Computed values

As measured, NaMnSb (P4/nmm) has a Néel temperature of 380 K (PbFCl type). PBE force theorem, Monte Carlo predicts that NaMnSb [P4/nmm] (transition: Néel) has a force-theorem Neel temperature of 187 K.